Zn5SeS4 (No. 119), V_Zn× defect | r2SCAN | ΔM_tot per vacancy 0.00 μ_B
WNiPt (No. 62), V_Ni× defect | r2SCAN | ΔM_tot per vacancy 0.00 μ_B
KNdW2O8 (No. 12), V_O× defect | r2SCAN (remark: 4f moments left out) | ΔM_tot per vacancy 0.00 μ_B
Pt3In2 (P63/mmc), neutral Pt vacancy | r2SCAN | ΔM_tot per vacancy 0.00 μ_B
L12 Fe3Pt (No. 221), V_Fe× defect | r2SCAN | ΔM_tot per vacancy -2.56 μ_B
Mg2CdTeSe2 (Cmc21), neutral Cd vacancy | r2SCAN+rVV10 | ΔM_tot per vacancy 0.00 μ_B